TaInPb2O6 (#225) | DD-RSH-CAM with spin-orbit coupling | calculated DD-RSH-CAM minimum direct gap minus fundamental gap 0.00 eV
Cs2N3Cl (#139) | DD-RSH-CAM with spin-orbit coupling | calculated DD-RSH-CAM minimum direct gap minus fundamental gap 0.00 eV
γ-GaSe (#160) | DD-RSH-CAM with spin-orbit coupling | calculated DD-RSH-CAM minimum direct gap minus fundamental gap 0.09 eV
Sr2RaSeBr4 (#140) | DD-RSH-CAM with spin-orbit coupling | calculated DD-RSH-CAM minimum direct gap minus fundamental gap 0.09 eV
ordered Lu2W1.5Mo1.5O12 (#5) | DD-RSH-CAM with spin-orbit coupling | calculated DD-RSH-CAM minimum direct gap minus fundamental gap 0.03 eV
ordered BiI2.5Cl0.5 (#8) | DD-RSH-CAM with spin-orbit coupling | calculated DD-RSH-CAM minimum direct gap minus fundamental gap 0.07 eV
CuAu-ordered GaAlAs2 (P-4m2) | DD-RSH-CAM with spin-orbit coupling | calculated DD-RSH-CAM minimum direct gap minus fundamental gap 0.09 eV
MgSnP2 (I-42d) | DD-RSH-CAM with spin-orbit coupling | calculated DD-RSH-CAM minimum direct gap minus fundamental gap 0.00 eV
wurtzite LiCl | DD-RSH-CAM | calculated DD-RSH-CAM minimum direct gap minus fundamental gap 0.00 eV
InGaTeO6 (P312) | DD-RSH-CAM with spin-orbit coupling | calculated DD-RSH-CAM minimum direct gap minus fundamental gap 0.11 eV
AuKTe (#51) | DD-RSH-CAM with spin-orbit coupling | calculated DD-RSH-CAM minimum direct gap minus fundamental gap 0.04 eV
LiClO4·H2O (#1) | DD-RSH-CAM | calculated DD-RSH-CAM minimum direct gap minus fundamental gap 0.14 eV